Compound & Space group & Functional & Net moment [μB/formula unit] \\
\hline
tetragonal BaCa(NO3)4 & I-4, no. 82 & r2SCAN meta-GGA & 0.00 \\